{"compound": "inverse perovskite SnCa3O", "system": "Ni_Ca, in the growth environment that most promotes this defect", "method": "r2SCAN with HSE06 band edges", "remark": "further charges may be stable", "formation energy (charge -1, Fermi level at VBM) [eV]": 2.10, "formation energy (charge -2, Fermi level at VBM) [eV]": 2.12}
{"compound": "Mg14HfZr", "space_group": "Pm", "method": "DFT-r2SCAN", "average Bader volume of Mg [Å3]": 16.5, "average Bader volume of Hf [Å3]": 70.2, "average Bader volume of Zr [Å3]": 46.4}
{"compound": "RhMg3Ca", "space_group": "No. 11", "method": "DFT-r2SCAN", "spectral width of the hyperbolic regime [eV]": 0.00, "interband ε2 averaged over 800–2500 nm": 41}
{"compound": "FeTiN", "space_group": "No. 129", "system": "parallel spin alignment", "method": "sX-LDA", "computed bandgap energy [eV]": 0.00}
{"compound": "non-crystalline Al–Hf–O (25 at.% Al, 12.5 at.% Hf and 62.5 at.% O)", "system": "H_i", "method": "DFT-HSE06", "remark": "this method missed its lab check; a learned potential made the glass; only 2 of 12 sites gave a value", "std. dev. over sites, vertical level vs. VBM, 0 → -1 [eV]": 0.88}
{"compound": "MgScInS4", "space_group": "Imma", "method": "DFT-r2SCAN", "DOS effective mass md* of the conduction band [m_e]": 0.25, "effective density of states in the conduction band at 300 K [cm^-3]": 3.2e+18, "CB1–CB2 separation [eV]": 1.13, "hole mass [m_e]": 1.0, "mh* (DOS) [m_e]": 2.4, "NV (300 K) [cm^-3]": 9e+19}
{"compound": "UTl3S4", "space_group": "No. 65", "method": "r2SCAN+rVV10", "DOS effective mass md* of the conduction band [m_e]": 7.5, "effective density of states in the conduction band at 300 K [cm^-3]": 5.1e+20, "CB1–CB2 separation within the CBM spin channel [eV]": 0.00, "hole mass [m_e]": 0.82, "mh* (DOS) [m_e]": 2.0, "NV (300 K) [cm^-3]": 7.1e+19}
{"compound": "Al4BaSb2O12", "space_group": "No. 87", "system": "T = 600 K", "method": "DFT-r2SCAN", "frequency below which phonons contribute 50% of κL in 100 nm grains [1/cm]": 92, "frequency below which phonons contribute 90% of κL in 100 nm grains [1/cm]": 349}
{"compound": "GaPdSr", "space_group": "No. 194", "method": "DFT-r2SCAN", "unscreened Drude plasma frequency ħω_p [eV]": 5.50, "lowest bare plasma energy over all polarisations [eV]": 4.12, "lowest plasmon energy [eV]": 6.43, "LSPR quality factor −ε′/ε″ (λ = 633 nm)": 1.8, "absorptance averaged over the solar spectrum in the opaque limit [%]": 32}
{"compound": "non-crystalline AlSiOxNy (Al:Si = 51:49, O:N = 63:37)", "method": "r2SCAN+rVV10", "remark": "a learned potential made the glass; this method failed its lab check; its conductivities tend to be low", "AF thermal conductivity at 100 K [W/m-K]": 0.492, "AF thermal conductivity at 150 K [W/m-K]": 0.769, "AF thermal conductivity at 200 K [W/m-K]": 0.978, "AF thermal conductivity at 250 K [W/m-K]": 1.13, "AF thermal conductivity at 400 K [W/m-K]": 1.40, "AF thermal conductivity at 500 K [W/m-K]": 1.50}
{"compound": "BaCo2Ga6Al3", "space_group": "P6/mmm", "method": "DFT-r2SCAN", "enthalpy of formation [eV per atom]": -0.39}
{"compound": "AlAgZr2", "space_group": "No. 65", "method": "SG4", "DOS within ~0.4 eV of EF [states/eV per atom]": 0.746}
{"compound": "InNi4Ca2Si3", "space_group": "No. 115", "method": "DFT-r2SCAN", "DOS at the Fermi level [per eV per atom]": 0.58}
{"compound": "Mg5MnV2O8", "space_group": "I212121", "method": "r2SCAN+U", "maximum local moment m_max [μB]": 4.17, "magnetization [T]": 0.00, "ferromagnetic stabilization energy relative to the lowest competing magnetic order [meV per magnetic atom]": -142}
{"compound": "SnAgEr", "space_group": "No. 186", "system": "holes", "method": "DFT-HSE06", "thermoelectric power (TEP) at 900 K with doping of 1e+18 per cubic centimetre [uV/K]": -27, "thermoelectric power (TEP) at 900 K with doping of 1e+19 per cubic centimetre [uV/K]": -27, "thermoelectric power (TEP) at 900 K with doping of 1e+20 per cubic centimetre [uV/K]": -25, "thermoelectric power (TEP) at 900 K with doping of 1e+21 per cubic centimetre [uV/K]": 13}
{"compound": "CoNiCaF6", "space_group": "No. 102", "system": "T = 300 K", "method": "r2SCAN+U", "wavenumber below which vibrational modes carry 50% of the heat current [1/cm]": 76, "wavenumber below which vibrational modes carry 90% of the heat current [1/cm]": 220}